DFT results

At the PBEsol+DMFT at 600 K with a fixed double counting level, Mn2FeS3 (P4/nmm, no. 129) (double counting: fixed, bands: pbesol, kelvin: 600) shows a share of the density of states projected onto magnetic ions at the poorer gap edge in dynamical mean-field theory (0 if there is no gap or a wide band sets it) of 0.00 % and a mean persistent Mn moment (DMFT) of 4.46 Bohr magnetons.